Computed values

1. aragonite-type PrBO<sub>3</sub>: r2SCAN, quasi-harmonic to first order, at constant pressure, with the electrons' part, if any heat capacity at constant pressure at 300 K by r2SCAN 84.5 J/(mol K)
2. trigonal WMo<sub>2</sub>O<sub>8</sub> (P-3m1): r2SCAN+rVV10 energy above hull 135 meV/atom, cohesive energy 6.00 eV/atom, states at Fermi level 0.24 per eV per atom, unenhanced Sommerfeld coefficient 6.2 mJ/(mol K²), density 5.05 g/cm³, formation energy with spin-orbit coupling -2.066 eV/atom
3. monoclinic Zr<sub>2</sub>CoCu (P2<sub>1</sub>/m): DFT (r2SCAN) energy above hull 37 meV/atom, cohesive energy 5.20 eV/atom, states at Fermi level 0.65 per eV per atom, unenhanced Sommerfeld coefficient 6.16 mJ/(mol K²), density 7.50 g/cm³
4. tetragonal RuPt (P4/nmm): DFT-PBEsol lowest optical phonon at the zone centre (negative if imaginary) 95.04 cm⁻¹, mean linear thermal expansion coefficient at 300 K 7.144 10⁻⁶/K, mean Grüneisen parameter at 300 K 2.351, heat capacity at constant pressure at 300 K 49.34 J/(mol K), entropy at 298.15 K 67.80 J/(mol K)
5. orthorhombic SnPtTe<sub>4</sub> (Imma): DFT-PBEsol lowest optical phonon at the zone centre (negative if imaginary) 25.39 cm⁻¹, mean linear thermal expansion coefficient at 300 K 1.261 10⁻⁶/K, mean Grüneisen parameter at 300 K 0.066, heat capacity at constant pressure at 300 K 147.72 J/(mol K), entropy at 298.15 K 272.76 J/(mol K)
6. tetragonal Y<sub>2</sub>PtIn (P4/mmm): DFT (r2SCAN) energy above hull 58 meV/atom, cohesive energy 5.03 eV/atom, states at Fermi level 0.52 per eV per atom, unenhanced Sommerfeld coefficient 4.88 mJ/(mol K²), density 8.44 g/cm³, formation energy with spin-orbit coupling -0.934 eV/atom
7. orthorhombic TiBiSb (Fmmm): DFT (r2SCAN) energy above hull 103 meV/atom, cohesive energy 3.45 eV/atom, states at Fermi level 0.29 per eV per atom, unenhanced Sommerfeld coefficient 2.07 mJ/(mol K²), density 9.13 g/cm³, formation energy with spin-orbit coupling -0.248 eV/atom
8. tetragonal V<sub>2</sub>CuSb<sub>3</sub> (P-4m2): DFT (r2SCAN) energy above hull 123 meV/atom, cohesive energy 3.55 eV/atom, states at Fermi level 0.23 per eV per atom, unenhanced Sommerfeld coefficient 3.18 mJ/(mol K²), density 7.96 g/cm³, formation energy with spin-orbit coupling -0.066 eV/atom
9. monoclinic Ba<sub>8</sub>La<sub>4</sub>Cu<sub>12</sub>O<sub>27</sub> (C2/m): DFT (r2SCAN) energy above hull 5 meV/atom, cohesive energy 5.09 eV/atom, states at Fermi level 0.20 per eV per atom, unenhanced Sommerfeld coefficient 24.0 mJ/(mol K²), density 6.54 g/cm³
10. NbMoAl6 (P4/mmm), -4.5% uniaxial strain along [001]: PBEsol+DMFT electronic heat capacity coefficient γ 15.576 mJ/(mol K²)
11. tetragonal Y<sub>5</sub>CoSe<sub>4</sub> (I4/m): DFT (r2SCAN) energy above hull 30 meV/atom, cohesive energy 5.20 eV/atom, states at Fermi level 0.13 per eV per atom, unenhanced Sommerfeld coefficient 3.0 mJ/(mol K²), density 5.61 g/cm³
12. monoclinic SrZnV<sub>2</sub>O<sub>7</sub> (P2<sub>1</sub>/c): DFT (r2SCAN) vibrational entropy (50 K) 18 J/(mol K), vibrational entropy (100 K) 65 J/(mol K), vibrational entropy (200 K) 158 J/(mol K), vibrational entropy (298 K) 233 J/(mol K), vibrational entropy (600 K) 394 J/(mol K), vibrational entropy (1000 K) 526 J/(mol K)